Computed values

Crystal  Symmetry  System  Method  Remark  Result
silver tetrachloroaurate  No. 15  free-standing 2D crystal, thickness 1 layer  rVV10  -  cleavage energy 0.30 J m-2
strontium disulfide  No. 140  H interstitial, at the allowed chemical potentials that minimize its formation energy  r2SCAN with HSE06 band edges  -  defect formation energy at the valence band maximum (q = +1) 1.32 eV; defect formation energy at the valence band maximum (q = 0) 1.64 eV; defect formation energy at the valence band maximum (q = -1) 2.27 eV
ScCu₂LaO₂Se₂  No. 99  -  r²SCAN  -  electron Fröhlich coupling constant 2.33; electron polaron binding energy E_p 73 meV; electron-polaron mass m_pol 1.8 m_0; hole Fröhlich coupling constant 2.10; binding energy of the hole polaron 66 meV; polaron mass for holes 1.2 m_0
Ag₂Sc₂ZrS₆ (silver scandium zirconium sulfide)  No. 162  -  r²SCAN  -  r2SCAN gap without SOC 1.15 eV
AgYBaS₂Se  No. 63  -  GGA-PBEsol  -  lowest optical phonon frequency at Γ (imaginary shown as negative) 33.67 cm^-1
Sb_P at the Au(001)/InP(001) interface  -  1.43×10¹⁴ atoms/cm²  r²SCAN  an idealized interface; this method failed its lab check on Si and Ge  energy at the P site in bulk InP relative to the main interface site 0.18 eV; ΔE (replacing P in InP atomic layer 6, with respect to the main interface site) 0.18 eV; energy on the P site in the fourth atomic layer of InP relative to the main interface site 0.16 eV; energy at the P site in the second atomic layer of InP relative to the main interface site 0.00 eV
intermetallic Nb₆FeAl  No. 200  -  r²SCAN  -  ħω_p 2.97 eV; rms Fermi velocity ⟨v_F²⟩^(1/2) 2.73 ×10⁵ m/s; product of resistivity and mean free path 16.8 ×10⁻¹⁶ Ω m²
Sc6O5  C2/m  -  r²SCAN  -  imaginary part of the dielectric constant due to interband transitions at 3 eV 3.5; imaginary part of the dielectric constant due to interband transitions at 5 eV 2.6
Hg0.0625Mg0.9375S/Hg0.0625Zn0.9375Se on GaAs(001)  -  -  HSE06 with spin–orbit coupling  -  conduction band lineup (Hg₀.₀₆₂₅Zn₀.₉₃₇₅Se measured from Hg₀.₀₆₂₅Mg₀.₉₃₇₅S) -0.334 eV; valence band lineup (Hg₀.₀₆₂₅Mg₀.₉₃₇₅S measured from Hg₀.₀₆₂₅Zn₀.₉₃₇₅Se) -1.402 eV; calculated energy gap of Hg₀.₀₆₂₅Mg₀.₉₃₇₅S 3.809 eV; calculated energy gap of Hg₀.₀₆₂₅Zn₀.₉₃₇₅Se 2.073 eV
C₁₄H₁₀Cl₄FeO₂S₇  No. 2  4 GPa  rVV10  doubtful: the cell isn't fully relaxed  lowest optical phonon frequency at Γ (imaginary shown as negative) 33.20 cm^-1
Sr₅PbTe₆ (strontium lead telluride)  No. 162  -  GAM  -  formation energy per atom -1.15 eV per atom
chromium orthoniobate  No. 60  -  r2SCAN+U shifted to the HSE06 gap  -  optical absorption edge at 1 μm⁻¹ (direct transitions only) 3.55 eV; calculated absorption onset energy minus bandgap 0.18 eV; optical absorption edge at 10 μm⁻¹ (direct transitions only) 3.83 eV; α at 589 nm (direct transitions only) 0.00 per μm; ideal PCE at 0.5 μm absorber thickness (direct transitions only) 1.0 %
Sc₂NiGeO₆  No. 146  -  r2SCAN+U  -  maximum local spin magnetic moment μ_spin within a sphere 1.69 μ_B
Mo3Al8  C2/m  holes  HSE06 with spin–orbit coupling  -  thermopower S with 1e+18 carriers/cm³ at 900 K -135 μV/K; thermopower S with 1e+19 carriers/cm³ at 900 K -121 μV/K; thermopower S with 1e+20 carriers/cm³ at 900 K 72 μV/K; thermopower S with 1e+21 carriers/cm³ at 900 K 148 μV/K
Ba₂V₃O₉ (barium vanadium oxide)  No. 4  biaxial ε_∥ = -1%, (001) plane  r²SCAN  -  lowest optical phonon frequency at Γ (imaginary shown as negative) 44.21 cm^-1
Co₄HfNbSi₄ (cobalt hafnium niobium silicide)  No. 65  -  HSE06  -  density of electronic states g(E) within roughly 0.2 eV on either side of the Fermi level 0.300 states/eV per atom